First-principles data

RbRhNpSe3 [#11]; r2SCAN+rVV10; average Bader charge of Rb: 0.81 e; average Bader charge of Rh: 0.05 e; average Bader charge of Np: 1.79 e; average Bader charge of Se: -0.88 e
C5H6Cl2GaN [P-1]; r2SCAN+rVV10; electron effective mass m* along a direction tilted 10° from the reciprocal axis b*: 2.9 mₑ; electron effective mass at 9° from the a axis: 8.6 mₑ
CuFe3(PO4)4 [Pm]; r2SCAN+U; electron effective mass along b: 1.5 mₑ; conduction-band effective mass along a: 10 mₑ
W5Nb [#123]; SCAN; density of states within about 0.2 eV of the Fermi energy: 0.389 states/eV per atom